First-principles data

With DFT-r2SCAN, we obtain for AgCuPd2 (P4/mmm) a worst-axis resistivity scaling figure of merit ρ0 × λ of 13.2 ×10⁻¹⁶ Ω m².

Calculations on BaNi2In2 (P4/nmm) with DFT-r2SCAN yield a worst-axis resistivity scaling figure of merit ρ0 × λ of 39.5 ×10⁻¹⁶ Ω m².

With DFT-r2SCAN, we obtain for YFe2As2 (I4/mmm) a worst-axis resistivity scaling figure of merit ρ0 × λ of 71.9 ×10⁻¹⁶ Ω m².

With DFT-r2SCAN, we obtain for NiThPH (P4/nmm) a worst-axis resistivity scaling figure of merit ρ0 × λ of 145 ×10⁻¹⁶ Ω m².

With DFT-r2SCAN, we obtain for Cu2YLa2 (P4/mbm) a worst-axis resistivity scaling figure of merit ρ0 × λ of 18.7 ×10⁻¹⁶ Ω m².

Calculations on GaRhSc2 (P4/mmm) with DFT-r2SCAN yield a worst-axis resistivity scaling figure of merit ρ0 × λ of 11.7 ×10⁻¹⁶ Ω m².

Calculations on Y2Pt3 (C2/m) with DFT-r2SCAN yield a worst-axis resistivity scaling figure of merit ρ0 × λ of 21.4 ×10⁻¹⁶ Ω m².

Calculations on Pt3RhNi2 (P4/mmm) with DFT-r2SCAN yield a worst-axis resistivity scaling figure of merit ρ0 × λ of 8.78 ×10⁻¹⁶ Ω m² and a charge-current spin polarization Pj of 12 %.

With DFT-r2SCAN, we obtain for Al2GaLa (Ama2) a worst-axis resistivity scaling figure of merit ρ0 × λ of 38.1 ×10⁻¹⁶ Ω m².

With DFT-r2SCAN, we obtain for V2Mo3 (R-3m) a worst-axis resistivity scaling figure of merit ρ0 × λ of 10.9 ×10⁻¹⁶ Ω m².

With DFT-r2SCAN, we obtain for Zn7La (Immm) a worst-axis resistivity scaling figure of merit ρ0 × λ of 17.0 ×10⁻¹⁶ Ω m².

With DFT-r2SCAN, we obtain for Sr2MgPd4Ga3 (P-4m2) a worst-axis resistivity scaling figure of merit ρ0 × λ of 19.3 ×10⁻¹⁶ Ω m².